First-principles data

We ran GGA-PBEsol on AlCuZn2 (Cmmm) and found that its softest optical mode frequency at q = 0 (negative if unstable) is 99.54 cm⁻¹, its EPC constant λ is 0.396 and its electron mean free path at 300 K is 13.45 nm.
When Mg3HgSe4 (Pmn21) (at 300 K) is calculated with r2SCAN+rVV10, the lattice thermal conductivity κL of an individual 100 nm crystallite along the a axis is 1.4 W/(m K), the lattice thermal conductivity along the b axis within a single 100 nm grain is 1.0 W/(m K) and the lattice thermal conductivity κL of an individual 100 nm crystallite along the c axis is 1.5 W/(m K).
We ran r²SCAN on RhCdF5 (C2/c) and found that its formation energy relative to the convex hull is 51 meV atom⁻¹, its cohesive energy is 3.61 eV per atom and its ρ_calc is 5.14 g cm⁻³.
When a (100)-oriented Sn3Te2Se surface (Pnma) is calculated with r²SCAN, the E_surf is 0.11 J m⁻².
We ran r2SCAN+rVV10 on amorphous SbTe (atomic ratio Sb:Te = 18:82) and found that its volumetric mass density is 5.837 g cm⁻³, its elastic modulus is 19.260 GPa, its mean coordination number is 2.500 and its mean bond length is 2.886 angstrom.
When GaBa3O4F (I4/mcm) is calculated with r²SCAN, the rigidity modulus is 39.8 GPa, the Young's modulus E is 103 GPa, the Poisson ratio is 0.29, the ρ_calc is 6.12 g cm⁻³, the bulk modulus is 83.0 GPa and the universal anisotropic index is 0.34.
When a lithium-on-strontium substitution in Cu2SrO2 (I41/amd) (at the defect's most favorable μ limit) is calculated with r2SCAN with HSE06 band edges (remark: further charges may be stable), the E_form at the VBM (q = -1) is 1.78 eV.
When CaAu2In3 (Pmc21) is calculated with r²SCAN, the rigidity modulus is 15.5 GPa, the Young's modulus E is 43.3 GPa, the Poisson ratio is 0.39, the ρ_calc is 9.35 g cm⁻³ and the bulk modulus is 67.4 GPa.
When holes in Bi2MgO4 (C2/m) is calculated with HSE06+SOC, the maximum power factor per unit relaxation time (PF/τ) at 300 K is 12 ×10¹⁰ W/(m K² s), the maximum power factor per unit relaxation time (PF/τ) at 600 K is 27 ×10¹⁰ W/(m K² s) and the maximum power factor per unit relaxation time (PF/τ) at 900 K is 43 ×10¹⁰ W/(m K² s).
We ran GGA-PBEsol on Cs2H4AsPO8 (C2) and found that its enthalpy of formation is -1.71 eV per atom.
When Au8Ca3Sb (R3m) is calculated with r²SCAN, the nearest-neighbour Au–Au distance is 2.77 angstrom, the NN Ca–Au separation is 3.14 angstrom and the NN Au–Sb separation is 3.27 angstrom.
When a (001)-oriented tetragonal barium peroxide surface (I4/mmm) is calculated with r²SCAN, the VBM depth below vacuum is 4.59 eV.
We ran GGA-PBEsol on güggenite (Cu2MgO3) ([100] axis strained uniaxially by +1%) (remark: doubtful: the average over energy may be far from the value at the Fermi level itself, and can even change the other way) and found that its electronic density of states near the Fermi level (within about 0.4 eV) is 0.360 states/eV per atom.
When Pd8In (I4/mmm) is calculated with the RPA on formation and cohesion (on r2SCAN's orbitals) (remark: from fcc In), the RPA formation energy is -0.252 eV per atom.
We ran Boltzmann equation in PET-OMat, on a structure that the potential relaxed and DFT didn't on NiMgO2 (P4/mmm) (temperature: 300) and found that its average lattice thermal conductivity at 300 K from the Boltzmann transport equation with a machine-learned potential is 32.06 W/(m K), its largest principal value of the lattice thermal conductivity tensor at 300 K (machine learning interatomic potential, phonon BTE) is 32.80 W/(m K), its κL along the lowest-κ direction at 300 K (MLIP, BTE) is 30.58 W/(m K), its κL,max/κL,min at 300 K (MLIP, BTE) is 1.07, its average lattice thermal conductivity without isotope scattering at 300 K from the Boltzmann transport equation with a machine-learned interatomic potential is 33.28 W/(m K) and its phonon ⟨Γ/ω⟩ at 300 K (MLIP, BTE) is 1.56 %.
When In2CuTi (P4/mmm) is calculated with r²SCAN, the ratio of absorption cross-section to particle volume for a small sphere suspended in water at wavelengths of 400 to 700 nm is 12 μm²/μm³ and the ratio of absorption cross-section to particle volume for a small sphere suspended in water at wavelengths of 700 to 1350 nm is 6.2 μm²/μm³.
We ran r2SCAN+U+rVV10 shifted to the HSE06 gap on TlHgV2Br8 (P1) and found that its refractive index n for 589 nm light polarised at 12° to the c axis is 2.12, its refractive index nearly perpendicular to (100) at a wavelength of 589 nm is 2.11 and its index of refraction at 5° to the b-axis for a wavelength of 589 nm is 2.50.
When Ca2Rb3H7 (I4/mmm) is calculated with r²SCAN, the formation energy relative to the convex hull is 6 meV atom⁻¹, the cohesive energy is 2.36 eV per atom and the ρ_calc is 2.37 g cm⁻³.
When Sn13Fe2 (P-1) is calculated with r²SCAN, the electronic density of states at the Fermi level N(EF) is 0.44 per eV per atom.
When Pd3Cs2Se4 (Fmmm) is calculated with rev-vdW-DF2, the softest optical mode frequency at q = 0 (negative if unstable) is 51.62 cm⁻¹.
When scheelite-type AgTcO4 (I41/a) (at 300 K) is calculated with r²SCAN, the 50% thermal conductivity accumulation frequency is 55 cm⁻¹ and the 90% thermal conductivity accumulation frequency is 354 cm⁻¹.
We ran r2SCAN+rVV10 on MoCs2Se4 (Pnma) (T/K = 300) and found that its 50% thermal conductivity accumulation frequency is 19 cm⁻¹ and its 90% thermal conductivity accumulation frequency is 42 cm⁻¹.
When SnGe5Si (P21) is calculated with r²SCAN, the ρ_calc is 5.07 g cm⁻³, the energy relative to competing phases is 44 meV atom⁻¹ and the cohesive energy is 3.86 eV per atom.
When the (11-20) surface of Ba4BiO6 (R-3c) (ending in Ba2O2 over Ba) is calculated with r²SCAN, the directionally averaged tensile surface stress is 0.1 N/m.
We ran r²SCAN on Sn2Ge2S3Se (Cm) (remark: doubtful: it relaxed to a cell whose proportions differ from the given one's by over 8%) and found that its softest optical mode frequency at q = 0 (negative if unstable) is 57.24 cm⁻¹.
Experimentally, Cu3ErS3 (trigonal, P-3) has a density of 6.2 g/cm³ (direct density measurement). We ran r²SCAN on Cu3ErS3 (R-3) and found that its ρ_calc is 6.27 g cm⁻³ and its energy relative to competing phases is -2 meV atom⁻¹.
When Rh2ZrTe3 (P21/m) is calculated with r2SCAN+rVV10, the cell volume per atom is 24.6 A^3/atom.
We ran r²SCAN on Bi2Ba2O5 (P21/c) and found that its K/G is 1.93, its longitudinal sound velocity is 3.29 km s⁻¹, its shear-wave speed cs is 1.82 km s⁻¹, its average sound speed v_avg is 2.03 km s⁻¹, its T_Debye is 227 K and its minimum lattice thermal conductivity is 0.54 W/(m K).
We ran r²SCAN on the (1-13) surface of Ta3S5 (P1) (ending in 3 S (out of 5 S) over TaS5) and found that its electron work function is 4.45 eV.
We ran r2SCAN+rVV10 on Na4ThSe4 (C2/m) and found that its average Na Bader charge is 0.85 e, its average Th Bader charge is 2.25 e and its average Se Bader charge is -1.41 e.
We ran SG4 on a neutral Hf vacancy in HfTi2C (Cmmm) (36-atom cell) and found that its electronic density of states near the Fermi level (within about 0.4 eV) is 0.945 states/eV per atom.
When a neutral Ga vacancy (site 4 of 6) in Ga8N7P (Cm) (32-atom cell, from the pure elements) is calculated with MACE-MPA-0 (machine-learned potential), the formation energy is 2.58 eV.